Simulation summary

Q: What does DFT (r2SCAN) give for Ga$_3$Pt$_4$Ca$_2$Si in P-4m2?
A: The colour CIELAB (L*) is 84, the colour CIELAB (a*) is -1, the colour CIELAB (b*) is 7 and the colour CIELAB (C*) is 7.

Q: What does DFT (r2SCAN) give for YScMg2 in P4/mmm?
A: The colour CIELAB (L*) is 79, the colour CIELAB (a*) is 3, the colour CIELAB (b*) is -2 and the colour CIELAB (C*) is 3.

Q: What does DFT (r2SCAN) give for Zn$_2$Au$_2$CuZr in P-3m1?
A: The colour CIELAB (L*) is 77, the colour CIELAB (a*) is 1, the colour CIELAB (b*) is 3 and the colour CIELAB (C*) is 3.

Q: What does DFT (r2SCAN) give for TaPt6Al in P4/mmm?
A: The colour CIELAB (L*) is 81, the colour CIELAB (a*) is 0.00, the colour CIELAB (b*) is -3 and the colour CIELAB (C*) is 3.

Task: estimate the DFT (r2SCAN) result for Au$_2$Mg$_5$ in Ibam.
Answer: colour CIELAB (L*) 90, colour CIELAB (a*) -2, colour CIELAB (b*) 0.00 and colour CIELAB (C*) 2

Q: What does DFT (r2SCAN) give for SmCo2Ge2 in I4/mmm?
A: The colour CIELAB (L*) is 72, the colour CIELAB (a*) is -1, the colour CIELAB (b*) is 2 and the colour CIELAB (C*) is 2.

Task: estimate the DFT (r2SCAN) result for Pd2Pt in I4/mmm.
Answer: colour CIELAB (L*) 88, colour CIELAB (a*) 1, colour CIELAB (b*) 3 and colour CIELAB (C*) 4

Task: estimate the DFT (r2SCAN) result for Zn$_2$RuSi in P6$_3$/mmc.
Answer: colour CIELAB (L*) 73, colour CIELAB (a*) -3, colour CIELAB (b*) 1 and colour CIELAB (C*) 3

Task: estimate the DFT (r2SCAN) result for YLaSbO$_2$ in I4mm.
Answer: colour CIELAB (L*) 49, colour CIELAB (a*) 39, colour CIELAB (b*) 4 and colour CIELAB (C*) 39

Task: estimate the DFT (r2SCAN) result for In$_2$Pt$_8$As in P4/mmm.
Answer: colour CIELAB (L*) 85, colour CIELAB (a*) 0.00, colour CIELAB (b*) 3 and colour CIELAB (C*) 3

Q: What does DFT (r2SCAN) give for Ga$_3$Rh$_2$Y in Cmcm?
A: The colour CIELAB (L*) is 77, the colour CIELAB (a*) is 6, the colour CIELAB (b*) is 12 and the colour CIELAB (C*) is 13.

Task: estimate the DFT (r2SCAN) result for Ga$_4$Ru$_5$Ta in P4/mmm.
Answer: colour CIELAB (L*) 74, colour CIELAB (a*) -2, colour CIELAB (b*) -1 and colour CIELAB (C*) 2

Q: What does DFT (r2SCAN) give for PtCo$_2$Y$_3$ in P4/mmm?
A: The colour CIELAB (L*) is 76, the colour CIELAB (a*) is 1, the colour CIELAB (b*) is 3 and the colour CIELAB (C*) is 3.

Q: What does DFT (r2SCAN) give for Mg4PdZn3 in P4/mmm?
A: The colour CIELAB (L*) is 93, the colour CIELAB (a*) is 0.00, the colour CIELAB (b*) is 3 and the colour CIELAB (C*) is 3.

Task: estimate the DFT (r2SCAN) result for Ag$_2$MgSr$_2$ in C2/m.
Answer: colour CIELAB (L*) 88, colour CIELAB (a*) 2, colour CIELAB (b*) 3 and colour CIELAB (C*) 3

Task: estimate the DFT (r2SCAN) result for Al$_3$Pd$_2$Ni in P4/mmm.
Answer: colour CIELAB (L*) 65, colour CIELAB (a*) 25, colour CIELAB (b*) -2 and colour CIELAB (C*) 25